At the r2SCAN+rVV10 level, C16H24MgN2O8 (P-1) shows an electron mass (at 19° from [1−10]) of 7.8 m_e and an electron mass (at 14° from b) of 22 m_e.
According to r2SCAN, the gadolinium lutetium oxide GdLuO3 (Pnma) has an electron mass (along c) of 37 m_e and an electron mass (along a) of 49 m_e.
According to r2SCAN, ErK2IO6 (R-3m) has an electron mass (in the ab plane) of 1.1 m_e and an electron mass (along c) of 0.60 m_e.
According to r2SCAN, Na2Th(PO4)2 (C2/c) has an electron mass (at 4° from [101]) of 49 m_e.
At the r2SCAN+rVV10 level, CaCuSbTe3 (P21/m) shows an electron mass (along b) of 0.19 m_e, an electron mass (at 3° from the normal to the bc plane) of 0.46 m_e and an electron mass (at 3° from c) of 1.4 m_e.
At the r2SCAN level, FrSeO2F (P21/m) shows an electron mass (along a) of 0.57 m_e and an electron mass (along b) of 6.0 m_e.
According to r2SCAN+U, the magnesium zinc vanadium oxide MgZn6V12O24 (P1) has an electron mass (along b) of 27 m_e.
At the r2SCAN level, NaSiON (Pca21) shows an electron mass (along b) of 0.42 m_e, an electron mass (along a) of 0.48 m_e and an electron mass (along c) of 0.51 m_e.
At the r2SCAN+rVV10 level, the barium copper uranium sulfide Ba2CuUS5 (Cmc21) shows an electron mass (along a) of 5.6 m_e and an electron mass (along c) of 12 m_e.
According to r2SCAN+U, the sodium ytterbium manganese oxide NaYbMnO3 (Cmcm) has an electron mass (along a) of 36 m_e and an electron mass (along c) of 40 m_e.
According to r2SCAN+U, NiSe2O5 (C2/c) has an electron mass (at 6° from [10−1]) of 4.1 m_e, an electron mass (along b) of 7.1 m_e and an electron mass (at 14° from [101]) of 9.1 m_e.
According to r2SCAN+rVV10, C40H24N2Ni2O10 (P-1) has an electron mass (along [10−1]) of 9.6 m_e.